Computed values

[HSE06 hybrid DFT] triclinic Zn₃CdHg₂S₆ (P1): calculated min. direct gap = 1.990 eV, G_VRH = 24.94 GPa, Young's modulus E in the Hill approximation = 66.48 GPa, Hill-averaged Poisson ratio = 0.333, longitudinal sound velocity v_l (polycrystalline) = 4.251 km/s, polycrystalline transverse sound velocity = 2.129 km/s
[HISS+SOC] tetragonal Zn₂GeSiP₄ (I-42m): calculated min. direct gap = 1.696 eV
[r2SCAN0] monoclinic InAlSe₃ (C2/m): calculated min. direct gap = 2.587 eV
[DD-PBE0] hexagonal SrPtO₃ (P6₃mc), lattice fixed to that of SrNiO₃: calculated min. direct gap = 2.477 eV
[HSE06 hybrid DFT] orthorhombic BeCdZnSe₃ (Imm2), -1.2% axial strain in the [010] direction: calculated min. direct gap = 2.385 eV, strain energy = 0.917 meV atom⁻¹, longitudinal stress in uniaxial tension (+) or compression (−) = -0.965 GPa
[PBE0+SOC] rhombohedral Li₂SiSeO₆ (R3), lattice fixed to that of Li₂SiTeO₆: calculated min. direct gap = 5.659 eV
[HSE06 hybrid DFT] zinc-blende MnN: calculated min. direct gap = 0.396 eV
[DD-RSH-CAM] ScInAl2N4 (R-3m), at 7.5 GPa: calculated min. direct gap = 4.086 eV
[HSE06 hybrid DFT] rhombohedral YSc₅AlN₇ (R3m), -1% axial strain in the [1-100] direction: calculated min. direct gap = 1.981 eV, strain energy = 1.307 meV atom⁻¹, longitudinal stress in uniaxial tension (+) or compression (−) = -3.734 GPa
[evGW@r2SCAN] tetragonal K₃Cd₂F₇ (I4/mmm), lattice fixed to that of K₃Zn₂F₇: calculated min. direct gap = 9.893 eV, median optical transition energy = 21.04 eV
[EV93] Ga5In3P8 (P3m1): calculated min. direct gap = 1.136 eV
[DD-r2SCANH] orthorhombic YCl₃ (Pmmn): calculated min. direct gap = 7.231 eV
[HSE06 hybrid DFT] orthorhombic Cu₂SnTe₃ (Imm2), (010)-plane biaxial strain: +1.5% (remark: doubtful): calculated min. direct gap = 0.267 eV
[PBEsol+D3] monoclinic C₆H₆BrN (P2₁/m): calculated min. direct gap = 3.719 eV
[M06-SX] orthorhombic Al₅P₄Sb (Imm2), lattice fixed to that of Ga₅P₄Sb: calculated min. direct gap = 1.135 eV
[CAM-B3LYP] α-Sn₂P₂O₇: calculated min. direct gap = 7.699 eV